palladium aluminum germanide (Pd6AlGe) (P4/mmm) by DFT-r2SCAN => unit cell volume (8 atoms) 117.1 Å³, volume per atom 14.64 Å³
La-Ag-Tl-Cd compound La2Ag4TlCd (P4/mmm) by DFT-r2SCAN => volume of the unit cell 188.5 Å³, number of formula units Z 1
hafnium tungsten oxide (HfWO4) (Cmmm) by DFT-r2SCAN => unit cell volume (12 atoms) 143.4 Å³, volume per atom 11.95 Å³
hafnium zirconium niobium nitride (Hf2ZrNbN4) (Pmmm) by DFT-PBEsol => unit-cell volume 90.16 Å³, number of formula units Z 1, volume per atom 11.27 Å³
magnesium mercury selenide (Mg3HgSe4) (Pm-3m) by PET-OMat-S (machine-learned potential) => conventional cell volume 176.2 Å³, number of formula units Z 1, volume per atom 22.02 Å³
CoNiGeSi3 (R3m) by DFT-HSE06 => volume of the unit cell (hexagonal axes, Z = 3) 234.7 Å³
Pt-Sn compound PtSn4 (Ccce) by DFT-r2SCAN => cell volume 479.9 Å³, number of formula units Z 4
beta-tin by DFT-PBEsol => unit cell volume (4 atoms) 107.6 Å³
Cs2AgSiBr5Cl (I4mm) by DFT (LDA) => unit cell volume (Z = 2) 568.5 Å³
Y-Au-Ga compound Y3Au2Ga (P4/mmm) by MACE-MPA-0 (machine-learned potential) => volume of the unit cell 140.4 Å³, number of formula units Z 1, volume per atom 23.39 Å³
fcc iron by DFT-PBE (remark: not the ground state; doubtful) => unit cell volume (4 atoms) 42.78 Å³
Ce4S5O3 (P-43m) by DFT-PBEsol => unit-cell volume (Z = 1) 230.3 Å³
CaAg2Sn3 (P6/mmm) by DFT-r2SCAN => cell volume V (Z = 1) 155.0 Å³
La2Au2Zn4InGa (C222) by DFT-PBEsol => cell volume 403.2 Å³, number of formula units Z 2
ordered Hf0.25Zr0.75Se2 (P-43m) by GFN1-xTB (tight binding) => unit cell volume 284.3 Å³, number of atoms in the cell 12
PbZn2GeN4 (Pmn21) by DFT-r2SCAN => unit cell volume (Z = 2) 205.6 Å³
MgZnSi2O6 (I222) by SevenNet-0 (machine-learned potential) => volume of the unit cell 576.5 Å³, number of formula units Z 4, volume per atom 14.41 Å³
HfGeO4 (hafnium germanate) (I-4m2) by DFT (LDA) => volume of the unit cell (Z = 2) 143.7 Å³
zinc-blende Sn0.5Ge0.5 by DFT-PBE => cell volume (8 atoms) 244.4 Å³
ordered ZnTe0.375Se0.625 (Cm) by r2SCAN+rVV10 => conventional cell volume 795.1 Å³, number of atoms in the cell 32
Ca2AgAl7 (P4mm) by PET-OMAD-S (machine-learned potential) => volume of the conventional unit cell 203.5 Å³, number of atoms in the cell 10
scandium tin selenide (ScSnSe3) (P-31m) by r2SCAN+rVV10 => volume of the unit cell 270.1 Å³, number of atoms in the cell 10
rubidium barium iridium oxide (Rb2BaIrO4) (P-4m2) by DFT-PBEsol => unit cell volume (8 atoms) 147.3 Å³
Pt (Im-3m) by EAM (force field) => unit-cell volume (2 atoms) 31.45 Å³
Y5As4S (Immm) by DFT-r2SCAN => unit cell volume (20 atoms) 480.0 Å³
Rh-Al compound RhAl2 (I4/mmm) by SCAN => conventional cell volume 82.70 Å³, number of formula units Z 2, volume per atom 13.78 Å³
Mo2Pb3Sb (Fmm2) by DFT-HSE06 => volume of the conventional unit cell (24 atoms) 521.9 Å³
Mg-Y-Ag compound Mg2YAg3 (P4/mmm) by DFT (LDA) => volume of the unit cell 111.9 Å³, number of formula units Z 1
barium hafnium sulfide (Ba2HfS4) (Pnma) by r2SCAN+rVV10 => unit-cell volume 817.6 Å³, number of formula units Z 4
TaCO4 (Cmmm) by r2SCAN+D4 => cell volume V (Z = 4) 364.1 Å³
Fe-Ni compound Fe2Ni3 (R-3m) by DFT-PBEsol => unit-cell volume (hexagonal axes, 15 atoms) 160.3 Å³
ordered NaTaSe0.5S1.5 (P3m1) by DFT-PBEsol => unit-cell volume 143.4 Å³, number of atoms in the cell 8